Calculated properties

r²SCAN gives CoTi$_{2}$ in Cmcm an imaginary part of the interband dielectric function at 3 eV of 21 and an imaginary part of the interband dielectric function at 5 eV of 8.9.